First-principles data

Q: What does r2SCAN give for PtY$_{2}$Si$_{3}$ [#191]?
A: The nearest neighbours (Si–Si) is 2.33 Å, the nearest neighbours (Pt–Si) is 2.35 Å, the nearest neighbours (Y–Si) is 3.11 Å and the nearest neighbours (Y–Pt) is 3.12 Å.

Q: What does r2SCAN give for Au$_{6}$MgY$_{5}$ [#71]?
A: The nearest neighbours (Y–Au) is 3.03 Å and the nearest neighbours (Mg–Au) is 3.06 Å.

Task: estimate the r2SCAN result for PdCuSe$_{2}$ [#53].
Answer: nearest neighbours (Cu–Se) 2.41 Å and nearest neighbours (Pd–Se) 2.45 Å

Task: estimate the r2SCAN result for Sn$_{3}$CuY$_{2}$ [#69].
Answer: nearest neighbours (Cu–Sn) 2.45 Å and nearest neighbours (Y–Sn) 3.29 Å

Task: estimate the r2SCAN result for Al$_{2}$Cu$_{3}$Ni$_{3}$ [#47].
Answer: nearest neighbours (Ni–Al) 2.46 Å, nearest neighbours (Ni–Cu) 2.48 Å and nearest neighbours (Cu–Cu) 2.50 Å

Task: estimate the r2SCAN result for NiCo$_{6}$Y$_{12}$ [#204].
Answer: nearest neighbours (Co–Co) 2.16 Å, nearest neighbours (Y–Co) 2.72 Å and nearest neighbours (Y–Ni) 3.41 Å

Q: What does r2SCAN give for Pd5Au6In [Cmmm]?
A: The nearest neighbours (Pd–Au) is 2.79 Å and the nearest neighbours (Pd–In) is 2.86 Å.

Q: What does r2SCAN give for Zn$_{2}$PdCa$_{2}$ [#71]?
A: The nearest neighbours (Zn–Zn) is 2.51 Å, the nearest neighbours (Pd–Zn) is 2.63 Å and the nearest neighbours (Ca–Pd) is 3.07 Å.

Q: What does r2SCAN give for Hf4Mn3Ni [P2/m]?
A: The nearest neighbours (Hf–Ni) is 2.72 Å and the nearest neighbours (Hf–Mn) is 2.76 Å.

Task: estimate the r2SCAN result for CdP2 [I4122].
Answer: nearest neighbours (P–P) 2.21 Å and nearest neighbours (Cd–P) 2.63 Å

Q: What does r2SCAN give for ordered VIrGe$_{0.5}$Si$_{0.5}$ [#6]?
A: The nearest neighbours (V–Ir) is 2.44 Å, the nearest neighbours (Ir–Si) is 2.46 Å and the nearest neighbours (Ir–Ge) is 2.50 Å.

Q: What does r2SCAN give for Ni4RhGa [P-1]?
A: The nearest neighbours (Ni–Ga) is 2.45 Å, the nearest neighbours (Ni–Ni) is 2.47 Å and the nearest neighbours (Ni–Rh) is 2.53 Å.

Task: estimate the r2SCAN result for La2AuSn2 [C2/m].
Answer: nearest neighbours (Au–Sn) 2.78 Å and nearest neighbours (La–Sn) 3.31 Å

Q: What does r2SCAN+rVV10 give for Sn$_{2}$LiAs$_{3}$ [#9]?
A: The nearest neighbours (Li–As) is 2.46 Å and the nearest neighbours (Sn–As) is 2.56 Å.

Q: What does r2SCAN give for Al$_{2}$Mn$_{3}$Ge [#65]?
A: The nearest neighbours (Mn–Al) is 2.66 Å and the nearest neighbours (Mn–Ge) is 2.67 Å.

Q: What does r2SCAN give for GaIr$_{5}$Ta$_{4}$ [#47]?
A: The nearest neighbours (Ir–Ga) is 2.74 Å and the nearest neighbours (Ta–Ir) is 2.77 Å.

Q: What does r2SCAN give for SnZn$_{5}$Y$_{6}$ [#71]?
A: The nearest neighbours (Y–Zn) is 3.00 Å and the nearest neighbours (Y–Sn) is 3.16 Å.

Q: What does r2SCAN give for GaInCa [#186]?
A: The nearest neighbours (In–Ga) is 2.80 Å and the nearest neighbours (Ca–Ga) is 3.05 Å.

Task: estimate the r2SCAN result for PbNiHf [#216].
Answer: nearest neighbours (Hf–Ni) 2.67 Å and nearest neighbours (Ni–Pb) 2.67 Å

Q: What does r2SCAN give for L21 InTiCu$_{2}$?
A: The nearest neighbours (Cu–In) is 2.68 Å and the nearest neighbours (Cu–Ti) is 2.68 Å.

Task: estimate the r2SCAN result for Al$_{3}$Ir [#194].
Answer: nearest neighbours (Ir–Al) 2.47 Å

Task: estimate the r2SCAN result for ZnCuIrTi [#216].
Answer: nearest neighbours (Ir–Zn) 2.62 Å, nearest neighbours (Ti–Cu) 2.62 Å and nearest neighbours (Ti–Ir) 2.62 Å

Task: estimate the r2SCAN+rVV10 result for Sb$_{5}$O$_{7}$I [#14].
Answer: nearest neighbours (Sb–O) 1.95 Å and nearest neighbours (O–I) 3.59 Å

Task: estimate the r2SCAN result for Zn$_{3}$Au$_{2}$NiSc$_{3}$ [#189].
Answer: nearest neighbours (Ni–Zn) 2.48 Å, nearest neighbours (Au–Zn) 2.72 Å and nearest neighbours (Sc–Ni) 2.72 Å